According to r²SCAN+D3(BJ), a two-dimensional structure of zirconium vanadium telluride Zr2VTe6 in No. 12 (1L nanosheet) has a cleavage energy of 0.39 J/m².